r²SCAN's bands fitted to HSE06's (with spin-orbit coupling) predicts that HgMgSe4Zn2 [I-42m] has a band gap of the bands used, in HSE06 with spin-orbit coupling of 1.87 eV.
r²SCAN's bands fitted to HSE06's (with spin-orbit coupling) gives AlAsSeZn [R3m] a band gap of the bands used, in HSE06 with spin-orbit coupling of 2.31 eV.
r²SCAN's bands fitted to HSE06's (with spin-orbit coupling) gives GeInSe3 [P-31m] a band gap of the bands used, in HSE06 with spin-orbit coupling of 1.38 eV.